First-principles data

GGA-PBEsol predicts that Al-site Zn in monoclinic InAlMg<sub>2</sub> [P2/m] (1 out of 8) has a substitution energy E<sub>sub</sub> of -0.04 eV.

perturbation theory for the dielectric response (r2SCAN) predicts that CsCl-type thallium chloride has an optical dielectric constant entering the Fröhlich polaron model of 5.11.